DFT results

a-Al₂O₃, N substitutional on O, site mean, εF = ε_VBM, chemical potentials taken from the total energies of the N₂ and O₂ molecules by hybrid DFT (HSE06) (remark: this method failed its lab check; a learned potential made the glass) => formation energy (charge +1) 3.81 eV, formation energy (charge 0) 5.35 eV, formation energy (charge -1) 7.74 eV
a-WO₃, Co substitutional on W, site-averaged, EF at VBM, μ from fcc Co and bcc W by DFT (r2SCAN) (remark: the same calculation in HSE06 failed its lab check; a learned potential made the glass) => formation energy (charge 0) 7.44 eV, formation energy (charge -1) 8.69 eV, formation energy (charge -2) 9.70 eV, formation energy (charge -3) 11.27 eV, formation energy (charge -4) 13.61 eV
a-HfSiO₄, Fe substitutional on Si, site-averaged, EF at the VBM, referenced to bcc Fe and elemental Si by DFT (r2SCAN) (remark: the same calculation in HSE06 failed its lab check; a learned potential made the glass) => formation energy (charge +1) 5.22 eV, formation energy (charge 0) 5.60 eV, formation energy (charge -1) 6.90 eV, formation energy (charge -2) 10.39 eV, formation energy (charge -3) 15.00 eV